Calculations on wurtzite InP (space group P63mc) (+1% biaxial strain in the (0001) plane) with PET-OMAD-S+D3(BJ) (machine-learned potential) yield a lowest optical phonon frequency at Γ (imaginary shown as negative) of 50.61 cm^-1.